Calculated properties

With r²SCAN+rVV10, we obtain for the (211) ZnPo surface [F-43m] a specific surface energy of 0.5 J/m2.

Calculations on hole carriers in ScZnF5 [C2/c] with r²SCAN + spin-orbit coupling yield a Seebeck coefficient (1e+18 cm⁻³ doping, 300 K) of 658 μV/K, a Seebeck coefficient (1e+19 cm⁻³ doping, 300 K) of 460 μV/K, a Seebeck coefficient (1e+20 cm⁻³ doping, 300 K) of 269 μV/K and a Seebeck coefficient (1e+21 cm⁻³ doping, 300 K) of 116 μV/K.

With r²SCAN+rVV10, we obtain for F-43m zinc sulfide (110) deposited on F-43m copper(I) bromide (110) (remark: not checked against measurements) a hole barrier from ZnS into CuBr of -1.52 eV and an electron barrier from CuBr into ZnS of 0.32 eV.

Calculations on TaScBa2S6 [P2_1/c] with r2SCAN meta-GGA yield an average LO phonon energy of 36 meV.

Calculations on Sn4PtY [Cmcm] with r2SCAN meta-GGA yield a bare Drude plasma energy of 4.53 eV, an unscreened plasma energy (minimum over polarisation directions) of 2.10 eV, a lowest plasmon energy of 13.75 eV, a localized surface plasmon resonance quality factor −ε1/ε2 at 633 nm of 0.23, a total solar absorptance of an opaque surface of 35 % and a visible transmittance T_vis at a film thickness of 10 nm of 17 %.

With r²SCAN+rVV10, we obtain for CdHgTeSe [R3m] a phonon band center of 101 1/cm, a TD derived from the average phonon frequency of 193 K, a largest gap in the phonon spectrum of 0 1/cm, a zero-point energy correction of 18.7 meV/atom and an isochoric specific heat capacity (298 K) of 0.187 J g⁻¹ K⁻¹.

With HSE06 hybrid DFT, we obtain for the point defect F(Se) in Cd2Mg2TeSe3 [C2] (Wyckoff position 4c at (0.25, 0.24, 0.26)) an ε(1-/1+) − Ev of 1.96 eV and an Ec − ε(1-/1+) of 0.42 eV.

Calculations on hole carriers in In4Sc2O9 [P-3c1] with r²SCAN + spin-orbit coupling yield a peak thermoelectric power factor per relaxation time at room temperature of 11 ×10¹⁰ W/(m K² s).

Calculations on Al2Au2SeS3 [C2] (lattice parameters set to Ag2Al2SeS3 values) with r2SCAN meta-GGA yield a lowest q = 0 optical phonon frequency ν_opt (minus sign if imaginary) of 36.33 1/cm.

Calculations on PtNiS2 [Pmna] with r²SCAN+rVV10 yield a ΔHf of -0.5 eV atom⁻¹.

Calculations on YSr5Se6 [C2/m] with r²SCAN+rVV10 yield a ΔHf of -2.3 eV atom⁻¹.

With r2SCAN meta-GGA, we obtain for SrNi3Cu9 [C2/m] a nearest-neighbour bond length d(Ni–Cu) of 2.38 Å, a minimum Ni–Ni interatomic distance of 2.38 Å, a minimum Cu–Cu interatomic distance of 2.42 Å and a nearest-neighbour bond length d(Sr–Cu) of 3.00 Å.

Calculations on VNiZn [I4mm] with r2SCAN meta-GGA yield a magnetization M of 0.0 μ_B/atom.

Calculations on Ni(NH3)2C2O4 [C2/c] with r²SCAN+U+rVV10 yield an incompressibility of 28 GPa.

Calculations on Rb3NpO4(OH)2·H2O [P21/c] with r2SCAN meta-GGA yield an E_above_hull of 0.0 meV/atom, an atomization energy per atom of 4.28 eV atom⁻¹, a mass density of 4.61 g/cc and a formation enthalpy with spin-orbit coupling of -1.916 eV atom⁻¹.

With r2SCAN meta-GGA, we obtain for CaPd3In2 [P63/mmc] (at 300 K) a frequency below which phonons contribute 50% of κL of 43 1/cm and a frequency below which phonons contribute 90% of κL of 102 1/cm.